Computed values

| Compound | Symmetry | System | Theory | Remark | Result |
|---|---|---|---|---|---|
| Nb$_3$Pb$_2$ | #127 | - | r²SCAN | - | energy of formation 0.43 eV/atom |
| TiNb$_5$C$_4$ | #12 | (10$\bar{2}$) face | RPBE | - | adsorption energy of CO by RPBE -3.71 eV |
| MgPb$_2$ZnSe$_4$ | #111 | cell parameters taken from MgCd$_2$ZnSe$_4$ | r²SCAN | - | lowest optical phonon at the zone centre (negative if imaginary) -48.33 cm⁻¹ |
| C$_{12}$H$_{24}$N$_{10}$O$_8$Zn | #2 | - | r²SCAN+rVV10 | - | bulk modulus 24 GPa |
| TiVCoAl | #216 | - | HSE06 | - | theoretical least direct gap 1.05 eV |
| γ-InSe | - | electron carriers | HSE06 + SOC | - | highest power factor over relaxation time (300 K) 1.4 ×10¹⁰ W/(m K² s); highest power factor over relaxation time (600 K) 3.9 ×10¹⁰ W/(m K² s); highest power factor over relaxation time (900 K) 14 ×10¹⁰ W/(m K² s) |
| BaHfP$_2$O$_8$ | #12 | uniaxially strained by -1.5% along [001] | HSE06+BSE | - | binding energy of the lowest direct exciton 1.339 eV; energy of the lowest bright exciton 5.722 eV; refractive index at 589 nm with excitons 1.781 |
| YMoN$_3$ | #40 | biaxially strained by +1.5% in the (010) plane | r²SCAN | - | energy relative to the unstrained cell 5.068 meV/atom; mean in-plane stress, positive in tension 3.657 GPa |
| MnV5(PO4)6 | P1 | - | r²SCAN+U | - | elastic constant (C11) 150 GPa; elastic constant (C12) 112 GPa; elastic constant (C13) 106 GPa; elastic constant (C22) 197 GPa; elastic constant (C23) 115 GPa; elastic constant (C33) 232 GPa |
| Ga3AlN4 | Cm | - | r²SCAN | - | vibrational free energy (50 K) 83 meV/atom; vibrational free energy (100 K) 83 meV/atom; vibrational free energy (200 K) 77 meV/atom; vibrational free energy (298 K) 65 meV/atom; vibrational free energy (600 K) -4 meV/atom; vibrational free energy (1000 K) -148 meV/atom |
| ZnGeTe$_2$ | #122 | (102) face | r²SCAN | - | surface ionization energy 4.77 eV |
| ScMgNi$_2$ | #123 | - | r²SCAN | metallic, and in good metals electrons carry most of the heat | bulk over shear modulus 2.38; longitudinal sound speed 5.51 km/s; transverse sound speed 2.86 km/s; mean sound speed 3.20 km/s; Debye temperature 388 K; minimum lattice thermal conductivity 1.0 W/(m K) |